Simulation summary

Calculations on SrCaZnBi2 (Cmc2_1) with r2SCAN+rVV10 yield an elastic stiffness constant C44 of 15.2 GPa, an elastic stiffness constant C55 of 28.2 GPa and an elastic stiffness constant C66 of 38.5 GPa.

Calculations on K2PbCl8 (C2/m) with r2SCAN+rVV10 yield an energy offset between the first and second valence bands of 0.02 eV.

With r2SCAN+rVV10, we obtain for Ba6RhP2Cl3 (C2/m) an electron effective mass of 2.80 m_e.

Calculations on NiCo(TeO3)2 (C2) with r2SCAN+U yield an E_hull of 46 meV per atom, a calculated density of 5.44 g/cm³ and a formation energy with SOC of -1.189 eV/atom.

With r2SCAN+rVV10, we obtain for cubic V3Sb(111) on orthorhombic Pt2Ge3(100) a work of separation per unit area of 4.18 J/m2, a shortest distance across the interface of 2.42 Å and a contact potential difference Φ(V3Sb) − Φ(Pt2Ge3) of -0.795 eV.

Calculations on corundum-type Mg4Ta2O9 with r2SCAN0 yield a ΔEf of -3.14 eV/atom.

Calculations on GaAl4As3Sb2 (R3m) with LDA yield an atomic volume of 24.6 Å³ per atom.

With r2SCAN+rVV10 with HSE06 band edges, we obtain for a Bi(01-12) contact to 1L SnSe2 (remark: this method failed a lab check: a barrier's change between two contacts, against spectra) an n-type barrier height of 0.157 eV and a p-type barrier height of 1.28 eV.

Calculations on BaMnS2 (P4/nmm) with r2SCAN+rVV10 shifted to the HSE06 gap yield a n⊥c (λ = 589 nm) of 2.69 and a refractive index along the c axis at 589 nm of 2.52.

With r2SCAN, we obtain for Ni3Rh2Pt4 (C2/m) a magnitude of the spin contribution to the nickel magnetic moment in the presence of SOC of 0.97 μ_B, a magnitude of the spin contribution to the rhodium magnetic moment in the presence of SOC of 0.85 μ_B, a magnitude of the spin contribution to the platinum magnetic moment in the presence of SOC of 0.33 μ_B and a net spin moment μS from a spin-orbit calculation of 5.65 μB per formula unit.

Calculations on GaAlF6 (R-3) with r2SCAN yield a number of electrons in occupied 4s states per Ga atom of 0.4, a centroid of the occupied Ga 4s PDOS (E_VBM = 0) of -5.54 eV, a number of electrons in occupied 4p states per Ga atom of 0.6, a centroid of the occupied Ga 4p PDOS (E_VBM = 0) of -3.32 eV, a number of electrons in occupied 3p states per Al atom of 0.5 and a centroid of the occupied Al 3p PDOS (E_VBM = 0) of -3.07 eV.

Calculations on SrFe2SiP (I4mm) with MACE-MPA-0 (machine-learned potential) (remark: without LO-TO splitting) yield a maximum zone-center phonon frequency (no LO-TO splitting) of 365 cm^-1.

With r2SCAN+rVV10, we obtain for B2 PrMg(100) on tetragonal ZnGa2Te4(100) a shortest distance across the interface of 2.72 Å and an interface dipole of -2.20 eV.

Calculations on V2NiRh (I4/mmm) with r2SCAN yield an ωp of 6.10 eV, a square root of the mean-square Fermi velocity of 4.42 ×10⁵ m/s, a product of resistivity and mean free path of 6.29 ×10⁻¹⁶ Ω m², a ħω_p,min of 6.05 eV, a largest intraband plasma frequency of 6.13 eV and a ρ × λ (best axis) of 6.04 ×10⁻¹⁶ Ω m².

With PBEsol, we obtain for Hf6CuTe2 (P-62m) (remark: without LO-TO splitting) a maximum zone-center phonon frequency (no LO-TO splitting) of 234 cm^-1.

With r2SCAN, we obtain for Cs3Pb2(CO3)3I (C2/m) an electron effective mass of 2.40 m_e.

With r2SCAN, we obtain for Cs2Cu3AcF12 (R-3m) an atomic volume of 15.9 Å³ per atom.

Calculations on La2YSe3 (P-3m1) with r2SCAN+rVV10 yield an atomic volume of 26.5 Å³ per atom.

Calculations on Ir2TaIn (P4/mmm) with r2SCAN yield a mean Bader charge on iridium atoms of -1.11 e, a mean Bader charge on tantalum atoms of 1.50 e and a mean Bader charge on indium atoms of 0.73 e.

With r2SCAN, we obtain for stillwellite-type barium borophosphate a highest electromechanical coupling k² in the thickness-shear mode of 0.8 %, a maximum clamped-film piezoelectric constant e31,f of 0.26 C m⁻² and a largest piezoelectric energy harvesting (PEH) figure of merit of 1.0 GPa.

Calculations on YPtBi (F-43m) with r2SCAN+rVV10 yield a 400–700 nm absorption cross section per volume of a sphere in water in the small-particle limit of 11 μm²/μm³ and a 700–1350 nm absorption cross section per volume of a sphere in water in the small-particle limit of 2.4 μm²/μm³.

With r2SCAN, we obtain for a substitutionally disordered alloy of Gd2Si0.625Ge0.375O5 (P2_1/c) a ΔH_mix of 4.4 meV per atom, a regular-solution interaction parameter of 0.150 eV per shared site, a net spin moment ms of 0.00 μB/atom, a calculated density of 6.89 g/cm³ and a V/V_Vegard − 1 of 0.1 %.

Calculations on LuB3O6 (Ibam) with G₀W₀@r2SCAN (with r2SCAN's spin-orbit coupling added) yield a minimum vertical band gap from one-shot GW with spin-orbit coupling of 8.45 eV and a smallest vertical gap minus band gap by single-shot GW including spin-orbit effects of 0.46 eV.

With LDA (VWN), we obtain for Ti2As (P4/nmm) a DOS near EF (about ±0.2 eV) of 0.755 states/eV per atom.

Calculations on HfAlB4 (Immm) with r2SCAN yield a density of states at the Fermi energy of 0.17 per eV per atom.

With r2SCAN, we obtain for nabimusaite (KCa12Si4O18(SO4)2F) a Frohlich constant for electrons of 2.83, a polaron binding energy for electrons of 173 meV, a polaron mass for electrons of 0.98 m_e, a Fröhlich coupling constant α for holes of 14.1 and an averaged LO-phonon energy ELO of 59 meV.

With r2SCAN, we obtain for HfZr3Fe4 (P4/mmm) a shear modulus μ of 63.0 GPa, a Young modulus of 163 GPa, a lateral contraction ratio ν of 0.29, a calculated density of 8.79 g/cm³, a bulk modulus of 131 GPa and a universal anisotropy index A^U of 0.78.

With r2SCAN, we obtain for amorphous Zn0.78Ga0.22O1.11 (remark: a learned potential made the glass) an ε(0) of 11.610.

Calculations on LaScCS (R3m) with r2SCAN yield an atomic volume of 19.2 Å³ per atom.

Calculations on Tb32CuPo31 (Pm-3m) with r2SCAN+rVV10 yield an atomic volume of 31.3 Å³ per atom.

Calculations on substitutional Zr on the Nd site (Zr_Nd) in BaNdGaO4 (P2_12_12_1) with DD-RSH-CAM (remark: 4f levels left out) yield a trap level Et − Ev (+1/-1) of 5.06 eV and a trap depth Ec − Et (+1/-1) of 1.68 eV.

With r2SCAN, we obtain for zinc oxide (P3m1) a number of electrons in occupied 3d states per Zn atom of 9.9, a centroid of the occupied Zn 3d PDOS (E_VBM = 0) of -4.64 eV, a number of electrons in occupied 2p states per O atom of 5.4 and a centroid of the occupied O 2p PDOS (E_VBM = 0) of -3.14 eV.